Computed values

Formula	Space group	Functional	Result
ErHg2	No. 191	r²SCAN	μ_Er (excl. 4f moments) 0.11 μ_B
Sm3Fe5O12	No. 230	r2SCAN+U	μ_O (excl. 4f moments) 0.07 μ_B
quadruple perovskite TmCu3Mn4O12	Im-3	r2SCAN+U	μ_Cu (excl. 4f moments) -0.66 μ_B; μ_Mn (excl. 4f moments) 2.87 μ_B; μ_O (excl. 4f moments) -0.09 μ_B
ErMnNi4	No. 216	r²SCAN	μ_Er (excl. 4f moments) -0.07 μ_B; μ_Mn (excl. 4f moments) 4.11 μ_B; μ_Ni (excl. 4f moments) 0.45 μ_B